r2SCAN+rVV10 with HSE06 band edges predicts that the SnSe (100) (Pnma)/tetragonal AgGaSe2 (101) interface has a VBM of SnSe relative to AgGaSe2 of 0.62 eV and a CBM of SnSe relative to AgGaSe2 of 0.21 eV.